{"compound": "VZn2Ga", "space_group": "C2/m", "method": "hybrid DFT (HSE06)", "conventional cell volume (8 atoms) [Å³]": 111.2, "volume per atom [Å³]": 13.90}
{"compound": "BeSbF5", "space_group": "P1", "method": "r²SCAN+rVV10", "conventional cell volume (14 atoms) [Å³]": 194.7, "volume per atom [Å³]": 13.91}
{"compound": "YCu4In", "space_group": "F-43m", "method": "DFT (r2SCAN)", "conventional cell volume (Z = 4) [Å³]": 370.1}
{"compound": "kesterite Cu2ZnSiTe4", "method": "r²SCAN+rVV10", "conventional cell volume [Å³]": 418.7, "number of formula units Z": 2, "volume per atom [Å³]": 26.17}
{"compound": "In2AlP2Sb", "space_group": "Imm2", "method": "DFT-PBE", "conventional cell volume [Å³]": 329.5, "number of atoms in the cell": 12}
{"compound": "Ba4PdGa", "space_group": "C2/c", "method": "DFT (r2SCAN)", "conventional cell volume (24 atoms) [Å³]": 1000}
{"compound": "LuScV2O8", "space_group": "I-4m2", "method": "hybrid DFT (HSE06)", "conventional cell volume (Z = 2) [Å³]": 293.8, "volume per atom [Å³]": 12.24}
{"compound": "Be4MnZn", "space_group": "F-43m", "method": "PW91", "conventional cell volume (24 atoms) [Å³]": 229.2, "volume per atom [Å³]": 9.549}